Simulation summary

We ran r2SCAN+DMFT at 600 K with a fixed double counting, paramagnetic, with an assumed rate for phonons on Mn2Fe5Al in No. 139 and found that its electrical resistivity at 600 K from dynamical mean-field theory is 84 micro-ohm cm and its Seebeck coefficient S at T = 600 K from dynamical mean-field theory is -0.5 μV/K.

We ran r2SCAN+DMFT at 600 K with a fixed double counting, paramagnetic, with an assumed rate for phonons on FeIr8 in I4/mmm (remark: with mostly assumed scattering) and found that its electrical resistivity at 600 K from dynamical mean-field theory is 10 micro-ohm cm and its Seebeck coefficient S at T = 600 K from dynamical mean-field theory is 5.9 μV/K.